At the r²SCAN level, Nb3MoC4 (Cmmm) shows a volume of the conventional unit cell of 176.3 Å³ and a number of formula units Z of 2.